Computed values

Within PBE, cubic WB12 (Fm-3m) is found to have a volume of the unit cell of 393.6 Å³, a number of formula units Z of 4 and a volume per atom of 7.570 Å³.

Within PBEsol, tetragonal Mg2Sc2N2SO (I4/mmm) is found to have a volume of the unit cell of 195.5 Å³ and a number of atoms in the cell of 16.

Within PBE+U, Hg3FeO3F3 (P1) is found to have a volume of the unit cell (Z = 1) of 150.8 Å³.

Within r2SCAN+rVV10, hexagonal GaSiAsS (P-6m2) is found to have a volume of the unit cell (Z = 2) of 178.9 Å³.

Within r²SCAN, hexagonal ScTiCo (P-62m) is found to have a volume of the unit cell of 147.4 Å³ and a number of atoms in the cell of 9.

Within r²SCAN, chalcopyrite CuGaSe2 (I-42d) is found to have a volume of the unit cell of 349.4 Å³ and a number of formula units Z of 4.

Within r2SCAN+rVV10, monoclinic Cu2CdSnTe3S (Cm) is found to have a volume of the unit cell of 436.8 Å³ and a number of atoms in the cell of 16.

cubic Hf3Ni3Sb4 (I-43d) was studied in r2SCAN+rVV10, where its volume of the unit cell equals 732.0 Å³ and its number of formula units Z equals 4.

rhombohedral CdZnSe2 (R3m) was studied in LDA, where its volume of the unit cell (hexagonal axes) equals 290.4 Å³, its number of formula units Z equals 3 and its volume per atom equals 24.20 Å³.

Na2Al2As3 (P21/c) was studied in PET-MAD-S 1.6 (machine-learned potential), where its volume of the unit cell (Z = 8) equals 1277 Å³.

rhombohedral Pd3Ni3Ag2AuIn6 (R3) was studied in r²SCAN, where its volume of the unit cell (hexagonal axes) equals 811.7 Å³ and its number of formula units Z equals 3.

monoclinic SrPt2In2 (C2/m) was studied in r²SCAN, where its volume of the unit cell (Z = 2) equals 239.1 Å³.

Within vdW-DF2, rhombohedral Li4TaIr3O8 (R-3m) is found to have a volume of the unit cell (hexagonal axes, Z = 3) of 532.6 Å³.

tetragonal CaCoSn (P4/nmm) was studied in HISS, where its volume of the unit cell equals 145.3 Å³ and its number of atoms in the cell equals 6.

TiPdAu (I4mm) was studied in PBEsol, where its volume of the unit cell (6 atoms) equals 93.77 Å³.

Within r²SCAN, BaCo4Si2P10 (C2/m) is found to have a volume of the unit cell (Z = 2) of 489.6 Å³.

MgMnGe2O6 (C2/c) was studied in r2SCAN+U, where its volume of the unit cell equals 456.0 Å³ and its number of atoms in the cell equals 40.

trigonal Ge5Si (P-3m1) was studied in PBEsol, where its volume of the unit cell (Z = 2) equals 269.1 Å³.

Within r²SCAN, ZrSiO4 (F-43m) is found to have a volume of the unit cell of 559.8 Å³ and a number of formula units Z of 4.

Within LDA, trigonal ScAlN2 (P-3m1) is found to have a volume of the unit cell of 114.2 Å³, a number of formula units Z of 3 and a volume per atom of 9.518 Å³.

monoclinic Cs2OsO2F4 (C2/m) was studied in PBEsol, where its volume of the unit cell equals 334.5 Å³ and its number of atoms in the cell equals 18.

Within r2SCAN+rVV10, hexagonal Tl3OBr (P63/mmc) is found to have a volume of the unit cell (10 atoms) of 265.1 Å³.

Within PBE, rock-salt YS (Fm-3m) is found to have a volume of the unit cell (8 atoms) of 169.0 Å³.

Within r²SCAN, orthorhombic FeCo7 (Cmmm) is found to have a volume of the unit cell (Z = 2) of 175.2 Å³.

tetragonal BaLaScRuSiO3 (P4/nmm) was studied in r²SCAN, where its volume of the unit cell (Z = 2) equals 266.7 Å³.

Within MS0, RhPtZnCd (Pmmm) is found to have a volume of the unit cell (Z = 1) of 60.03 Å³.

Within PBE, rhombohedral Li4YNiSi2 (R-3m) is found to have a volume of the unit cell (hexagonal axes, Z = 3) of 388.1 Å³ and a volume per atom of 16.17 Å³.

Within PET-OMat-S (machine-learned potential), monoclinic Ge2Sc2S2Te3 (Cm) is found to have a volume of the unit cell of 477.1 Å³, a number of atoms in the cell of 18 and a volume per atom of 26.51 Å³.

Within r2SCAN-L, tetragonal MgNbPt2 (P4/mmm) is found to have a volume of the unit cell (Z = 1) of 64.11 Å³.

orthorhombic Ca2PtPdPb4 (Amm2) was studied in PBEsol, where its volume of the unit cell (16 atoms) equals 393.7 Å³.

monoclinic VW6MnZn8Al16 (Pm) was studied in r2SCAN+rVV10, where its volume of the unit cell equals 461.1 Å³, its number of atoms in the cell equals 32 and its volume per atom equals 14.41 Å³.

Within LDA, NbTa2W3 (Cmm2) is found to have a volume of the unit cell of 195.4 Å³ and a number of atoms in the cell of 12.